Simulation summary

[r2SCAN] Li2ScHfPd2In2 (space group P-4m2): perceptual lightness L* = 74, a* value = 7, yellowness (b*) = -3, chroma C* = 8
[r2SCAN] ScCo2RuB (space group P4/mmm): perceptual lightness L* = 78, a* value = -2, yellowness (b*) = 0.00, chroma C* = 2
[r2SCAN] CaCuAl6 (space group P4/mmm): perceptual lightness L* = 82, a* value = -1, yellowness (b*) = -5, chroma C* = 5
[r2SCAN] V2RuC (space group R-3m): perceptual lightness L* = 83, a* value = -2, yellowness (b*) = 1, chroma C* = 2
[r2SCAN] VRuRh (space group P3m1): perceptual lightness L* = 86, a* value = -1, yellowness (b*) = -1, chroma C* = 2
[r2SCAN] Ti2MnSi2 (space group Immm): perceptual lightness L* = 75, a* value = 0.00, yellowness (b*) = 0.00, chroma C* = 0.00
[r2SCAN] V4C (space group I41/amd): perceptual lightness L* = 80, a* value = 1, yellowness (b*) = -1, chroma C* = 1
[r2SCAN] ReB2-type WB2: perceptual lightness L* = 78, a* value = -2, yellowness (b*) = 6, chroma C* = 6
[r2SCAN] CaPdAgGe2 (space group I-4m2): perceptual lightness L* = 73, a* value = 7, yellowness (b*) = 9, chroma C* = 11
[r2SCAN] ErCo6Ge6 (space group P6/mmm): perceptual lightness L* = 74, a* value = -1, yellowness (b*) = -1, chroma C* = 1
[r2SCAN] Y3Ni2 (space group R-3): perceptual lightness L* = 80, a* value = -1, yellowness (b*) = 3, chroma C* = 4
[r2SCAN] LaPt4Si (space group Cmcm): perceptual lightness L* = 79, a* value = -1, yellowness (b*) = 2, chroma C* = 3
[r²SCAN+rVV10] La6AsP3Se2 (space group C2/m): perceptual lightness L* = 60, a* value = -3, yellowness (b*) = -2, chroma C* = 4
[r²SCAN+U] CaFeO3 (space group Imma): perceptual lightness L* = 58, a* value = -2, yellowness (b*) = -7, chroma C* = 7
[r2SCAN] Y4NiRh (space group C2/c): perceptual lightness L* = 75, a* value = 1, yellowness (b*) = 2, chroma C* = 2
[r2SCAN] La5Pt3 (space group P63/mcm): perceptual lightness L* = 84, a* value = -4, yellowness (b*) = 22, chroma C* = 22